Calculated properties

- FeNi₅Pd₆ (space group P2/m, #10): r2SCAN energy above the convex hull 62 meV atom⁻¹, E_coh per atom 4.39 eV atom⁻¹, total density of states (TDOS) at EF 0.97 per eV per atom, band value of the electronic specific heat coefficient 27.4 mJ/(mol K²), ρ 10.47 g cm⁻³
- melt-quenched amorphous Ga₁₉Ge₁₄Te₆₇: r²SCAN+rVV10 (remark: a learned potential made the glass) vibrational entropy at 300 K 5.52 k_B per atom, zero point energy EZP 21.0 meV atom⁻¹
- Ca₂PdZn₃Ga₄ (space group P4̄m2, #115): r2SCAN energy above the convex hull 45 meV atom⁻¹, E_coh per atom 2.87 eV atom⁻¹, total density of states (TDOS) at EF 0.39 per eV per atom, band value of the electronic specific heat coefficient 9.2 mJ/(mol K²), ρ 5.84 g cm⁻³
- Fe₂Ir (space group Cmcm, #63): r2SCAN energy above the convex hull 20 meV atom⁻¹, E_coh per atom 5.64 eV atom⁻¹, total density of states (TDOS) at EF 0.41 per eV per atom, band value of the electronic specific heat coefficient 2.85 mJ/(mol K²), ρ 12.9 g cm⁻³, E_form (SOC) -0.154 eV atom⁻¹